Calculated properties

With r2SCAN+rVV10, we obtain for NaTbSe2 (space group R-3m, No. 166) a volume of the conventional unit cell (hexagonal axes, Z = 3) of 303.1 Å³ and a volume per atom of 25.26 Å³. With PET-MAD-S 1.6 (machine-learned potential), we obtain for GeSi5N8 (space group Pm) a unit cell volume of 149.8 Å³, a number of atoms in the cell of 14 and a volume per atom of 10.70 Å³. With GGA-PBE, we obtain for β-gallium sesquioxide a volume of the conventional unit cell (20 atoms) of 220.1 Å³. Calculations on Mn3Co4Ge (space group P4/mmm) with r²SCAN yield a unit-cell volume of 91.92 Å³ and a number of atoms in the cell of 8. Calculations on PtCd2In (space group P4/mmm) with MACE-MPA-0 (machine-learned potential) yield a unit cell volume of 78.86 Å³ and a number of formula units Z of 1. With GGA-PBEsol, we obtain for Ga2InAsSb2 (space group Imm2, No. 44) a unit-cell volume of 340.6 Å³ and a number of formula units Z of 2. Calculations on Ti3N5 (space group I4/m, No. 87) with r²SCAN yield a cell volume V of 1020 Å³ and a number of formula units Z of 12. Calculations on CaAgSi2 (space group P21/m, No. 11) with r²SCAN yield a conventional cell volume of 160.8 Å³ and a number of formula units Z of 2. With PET-OMat-S (machine-learned potential), we obtain for Ir2PtNi (space group I-4m2, No. 119) a volume of the unit cell (8 atoms) of 111.2 Å³ and a volume per atom of 13.90 Å³. Calculations on Zr6Ta3Ir2Rh (space group Cmmm, No. 65) with HSE yield a unit cell volume (24 atoms) of 453.9 Å³ and a volume per atom of 18.91 Å³. With r²SCAN, we obtain for Co4ZnB4 (space group Immm, No. 71) a conventional cell volume (Z = 2) of 152.5 Å³ and a volume per atom of 8.470 Å³. With GGA-PBEsol, we obtain for GeSb2Se2Te2 (space group I-4m2, No. 119) a cell volume V (14 atoms) of 399.2 Å³.